Sr2RuGa3 in P6_3/mmc, #194 by DFT-PBEsol => volume 21 Å³ per atom
ZnInGaTe2Se2 in C2, #5 by r2SCAN and r2SCAN+rVV10 => refractive indices for light polarised (along b) 2.763, refractive indices for light polarised (at θ = 23° from z and φ = 180° from x) 2.795, refractive indices for light polarised (at θ = 67° from z and φ = 0° from x) 2.818
Mg2RhSi2 in C2/m, #12 by DFT-r2SCAN => electrons per atom (filled shells, Rh 4d) 8.6, band centre from the Fermi level (filled shells, Rh 4d) -3.35 eV, electrons per atom (filled shells, Si 3p) 3.4, band centre from the Fermi level (filled shells, Si 3p) -3.59 eV
CaTm2S4 in Pnma, #62 by DFT-r2SCAN (remark: 4f levels left out) => gap slope with pressure -47.2 meV/GPa, calculated gap slope with log volume 3.34 eV, calculated least direct gap slope with log volume 3.34 eV, hydrostatic bulk modulus 70.7 GPa